First-principles data

| Crystal | Symmetry | Functional | Result |
|---|---|---|---|
| intermetallic RuGa$_{2}$ | Fddd | HSE06+D3 | unit-cell volume 321.4 Å³; number of formula units Z 8 |
| intermetallic CaAg$_{6}$Cd$_{6}$ | Immm | r2SCAN+rVV10 | conventional cell volume 520.0 Å³; number of formula units Z 2 |